{"compound": "Cl5ORb2W", "space_group": "I4mm, No. 107", "method": "DFT-PBEsol", "remark": "without LO-TO splitting", "top zone-centre optical mode [cm⁻¹]": 949}
{"compound": "Sc2AuAg", "space_group": "P4/mmm", "method": "MACE-MPA-0 (machine-learned potential)", "remark": "without LO-TO splitting", "top zone-centre optical mode [cm⁻¹]": 188}
{"compound": "Hf2S7Se3Zr3", "space_group": "P3m1, No. 156", "method": "PET-OMAD-S+D3(BJ) (machine-learned potential)", "remark": "without LO-TO splitting", "top zone-centre optical mode [cm⁻¹]": 351}
{"compound": "FIrS", "space_group": "P3m1, No. 156", "system": "pressurized to 6 GPa", "method": "HSE06+D3", "remark": "without LO-TO splitting", "top zone-centre optical mode [cm⁻¹]": 486}
{"compound": "CoTi2", "space_group": "I4/mcm, No. 140", "system": "at the lattice parameters of Zr2Co", "method": "DFT-PBEsol", "remark": "without LO-TO splitting", "top zone-centre optical mode [cm⁻¹]": 217}
{"compound": "Bi2Ge2O7", "space_group": "C2/m, No. 12", "method": "DFT-r2SCAN", "remark": "without LO-TO splitting", "top zone-centre optical mode [cm⁻¹]": 909}
{"compound": "GaAl2N3", "space_group": "I4/mmm", "system": "at 5 GPa", "method": "DFT-r2SCAN", "remark": "without LO-TO splitting", "top zone-centre optical mode [cm⁻¹]": 760}
{"compound": "FRhSe", "space_group": "P3m1, No. 156", "method": "r2SCAN+rVV10", "remark": "without LO-TO splitting", "top zone-centre optical mode [cm⁻¹]": 352}
{"compound": "GeSi3Sn2", "space_group": "I-4m2, No. 119", "method": "PET-OMAD-S (machine-learned potential)", "remark": "without LO-TO splitting", "top zone-centre optical mode [cm⁻¹]": 360}
{"compound": "HgSnS", "space_group": "P3m1", "method": "r2SCAN+rVV10", "remark": "without LO-TO splitting", "top zone-centre optical mode [cm⁻¹]": 314}
{"compound": "Cd5S3Se2", "space_group": "I-4m2, No. 119", "system": "under uniaxial strain of +2% in the [001] direction, other dimensions fixed", "method": "Stillinger-Weber (force field)", "remark": "without LO-TO splitting", "top zone-centre optical mode [cm⁻¹]": 369}
{"compound": "CdHg3Se2Te2", "space_group": "R3m, No. 160", "system": "at the lattice parameters of Hg3ZnSe2Te2", "method": "PET-MAD-S 1.6 (machine-learned potential)", "remark": "without LO-TO splitting", "top zone-centre optical mode [cm⁻¹]": 178}
{"compound": "Cu3Au-type MnPt3", "method": "DFT-r2SCAN", "remark": "without LO-TO splitting", "top zone-centre optical mode [cm⁻¹]": 207}
{"compound": "AgNb2TaW4", "space_group": "C2/m, No. 12", "method": "DFT-PBEsol", "remark": "without LO-TO splitting", "top zone-centre optical mode [cm⁻¹]": 266}
{"compound": "MgO6Sc2Sn", "space_group": "P-6m2, No. 187", "method": "SevenNet-0 (machine-learned potential)", "remark": "without LO-TO splitting", "top zone-centre optical mode [cm⁻¹]": 694}
{"compound": "Hg3S2Se", "space_group": "P63mc", "method": "DFT-PBEsol", "remark": "without LO-TO splitting", "top zone-centre optical mode [cm⁻¹]": 270}
{"compound": "Al2Ru", "space_group": "I4/mmm, No. 139", "system": "-2.25% [110] uniaxial strain", "method": "DFT-r2SCAN", "remark": "without LO-TO splitting", "top zone-centre optical mode [cm⁻¹]": 457}
{"compound": "WC-type BRu", "system": "biaxial ε_∥ = +2%, (10-10) plane", "method": "SG4", "remark": "without LO-TO splitting", "top zone-centre optical mode [cm⁻¹]": 532}
{"compound": "Br3Co", "space_group": "C2/m, No. 12", "system": "at the lattice parameters of RhBr3", "method": "rVV10", "remark": "without LO-TO splitting", "top zone-centre optical mode [cm⁻¹]": 266}
{"compound": "Pb2TiPoO6", "space_group": "R3m", "method": "DFT-HSE06", "remark": "without LO-TO splitting", "top zone-centre optical mode [cm⁻¹]": 769}
{"compound": "MnGa2S4", "space_group": "C2/c", "method": "DFT-r2SCAN", "remark": "without LO-TO splitting", "top zone-centre optical mode [cm⁻¹]": 438}
{"compound": "stannite Cu2HgSe4Sn", "space_group": "I-42m, No. 121", "system": "+0.5% [110] uniaxial strain", "method": "DFT-PBEsol", "remark": "without LO-TO splitting", "top zone-centre optical mode [cm⁻¹]": 223}
{"compound": "AgCuInY", "space_group": "F-43m, No. 216", "method": "DFT-PBEsol", "remark": "without LO-TO splitting", "top zone-centre optical mode [cm⁻¹]": 176}
{"compound": "wolframite-type GaTaO4", "space_group": "P2/c", "method": "DFT-PBEsol", "remark": "without LO-TO splitting", "top zone-centre optical mode [cm⁻¹]": 821}